{"formula": "LiSr2(CN2)Br3", "sg": "Fd-3m", "case": "Mg on Li's site, in the growth that favours it most", "xc": "r2SCAN with HSE06 band edges", "remark": "further charges may be stable", "defect formation energy ΔH_D,q (q = +1, E_F = E_V) [eV]": -2.20, "defect formation energy ΔH_D,q (q = -1, E_F = E_V) [eV]": 7.25}